Computed values

| Compound | Space group | Case | Theory | Remark | Result |
|---|---|---|---|---|---|
| Bi2Ge3O9 | P63/m | Sb on Ge's site | r2SCAN with HSE06 band edges | - | 300 K emission peak width (FWHM) for capture of a CBM electron by the 0 charge state 0.70 eV |
| petedunnite (CaZnSi2O6) | C2/c | Li at the Zn position (Li_Zn) | r2SCAN with HSE06 band edges | further charges may be stable | 300 K emission peak width (FWHM) for capture of a CBM electron by the 0 charge state 0.80 eV |
| YAG (Y3Al5O12) | Ia-3d | W on Y's site | DFT-HSE06 | - | 300 K emission peak width (FWHM) for capture of a CBM electron by the +2 charge state 0.78 eV |
| SrSn(PO4)2 | C2/c | Sn on Sr's site | r2SCAN with HSE06 band edges | further charges may be stable | 300 K emission peak width (FWHM) for capture of a CBM electron by the +1 charge state 0.74 eV |
| olivine-type Mg2SiS4 | - | P at the Si position (P_Si) | r2SCAN with HSE06 band edges | - | PL FWHM (300 K, hole capture, initial charge -1) 0.58 eV |
| ordered MgSn0.5Si0.5P2 | I-4 | C at the P position (C_P) | r2SCAN with HSE06 band edges | - | 300 K emission peak width (FWHM) for capture of a CBM electron by the 0 charge state 0.22 eV |
| polar orthorhombic zirconium(IV) oxide | - | La at the Zr position (La_Zr) | r2SCAN with HSE06 band edges | - | 300 K emission peak width (FWHM) for capture of a CBM electron by the 0 charge state 0.73 eV |
| pyrophyllite dehydroxylate (Al2Si4O11) | - | P at the Si position (P_Si), Wyckoff position 2i (0.23, 0.51, 0.7) | r2SCAN+rVV10 with HSE06 band edges | - | PL FWHM (300 K, hole capture, initial charge -1) 0.93 eV |
| B1 F1 N2 Sr2 | Pnma | F vacancy (V_F) | r2SCAN with HSE06 band edges | - | PL FWHM (300 K, hole capture, initial charge 0) 0.55 eV |
| Sr3P6O6N8 | P-3 | N on O's site | r2SCAN with HSE06 band edges | - | 300 K emission peak width (FWHM) for capture of a CBM electron by the 0 charge state 0.80 eV |
| MgAs4 | P41212 | Si on As's site, site 8b at 0.07 0.68 0.8 | r2SCAN with HSE06 band edges | - | 300 K emission peak width (FWHM) for capture of a CBM electron by the 0 charge state 0.34 eV |
| defect chalcopyrite HgAl2Se4 | I-4 | Mg at the Al position (Mg_Al), on the 2c site with fractional coordinates (0, 0.5, 0.25) | r2SCAN with HSE06 band edges | - | 300 K emission peak width (FWHM) for capture of a CBM electron by the 0 charge state 0.44 eV |
| Li2GeO3 | Cmc21 | Al on Ge's site | r2SCAN with HSE06 band edges | - | 300 K emission peak width (FWHM) for capture of a CBM electron by the 0 charge state 0.66 eV |
| normal spinel magnesium aluminium oxide | - | vanadium at the Mg position | DFT-HSE06 | - | PL FWHM (300 K, hole capture, initial charge 0) 0.82 eV |
| BaGa2Se4 | Cccm | Ba vacancy | r2SCAN+rVV10 with HSE06 band edges | further charges may be stable | 300 K emission peak width (FWHM) for capture of a CBM electron by the -1 charge state 0.31 eV |
| Br2 F1 La2 N1 | Ibam | N vacancy (V_N) | r2SCAN with HSE06 band edges | further charges may be stable | 300 K emission peak width (FWHM) for capture of a CBM electron by the +3 charge state 0.52 eV |
| high-temperature clinoenstatite (magnesium metasilicate) | - | Cl at the O position (Cl_O), 8f lattice site located at 0.12, 0.25, 0.16 | r2SCAN with HSE06 band edges | further charges may be stable | PL FWHM (300 K, hole capture, initial charge -1) 0.97 eV |
| ordered Cd0.75Zn0.25S | P-43m | N at the S position (N_S) | r2SCAN with HSE06 band edges | - | 300 K emission peak width (FWHM) for capture of a CBM electron by the 0 charge state 0.33 eV |
| magnesium tellurite molybdate | P2_12_12 | antisite Mo on the Te sublattice (Mo_Te) | r2SCAN+rVV10 with HSE06 band edges | further charges may be stable | 300 K emission peak width (FWHM) for capture of a CBM electron by the +2 charge state 0.67 eV |
| cubic ceric oxide | - | O vacancy (V_O) | DD-RSH-CAM | further charges may be stable | PL FWHM (300 K, hole capture, initial charge +1) 0.69 eV |
| arsenopyrite-type RuSbTe | P2_1/c | O at the Te position (O_Te) | r2SCAN with HSE06 band edges | further charges may be stable | 300 K emission peak width (FWHM) for capture of a CBM electron by the +1 charge state 0.26 eV |
| α-aluminum(III) oxide | R-3c | La at the Al position (La_Al) | DFT-HSE06 | - | 300 K emission peak width (FWHM) for capture of a CBM electron by the +1 charge state 0.90 eV |
| zircon-type scandium orthovanadate | I4_1/amd | native vanadium interstitial | DFT-HSE06 | further charges may be stable | PL FWHM (300 K, hole capture, initial charge +2) 0.59 eV |
| B6 O18 Rh1 Sr6 Y1 | R-3 | N at the O position (N_O), 18f lattice site located at 0.04, 0.16, 0.39 | r2SCAN with HSE06 band edges | - | PL FWHM (300 K, hole capture, initial charge -1) 0.69 eV |